Simulation summary

1. HgMg₃STe₃ [R3m]: HSE density 4.586 g/cc, average nearest-neighbor distance 2.671 angstrom, unit-cell edge length a 4.453 angstrom, cell parameter along the c axis 43.55 angstrom, average distance from the Mg site to the atoms in its nearest-neighbour shell 2.688 angstrom
2. Sc6GeS4 [Cmcm]: r²SCAN perceptual lightness L* 70, redness (a*) 12, b* coordinate in CIELAB colour space 3, C* 12